crystal, symmetry, theory, remark, 589 nm extinction coefficient, 193 nm extinction coefficient
Sc3VO6, R3, r²SCAN, doubtful: two programs disagree under PBEsol, 0.042, 1.205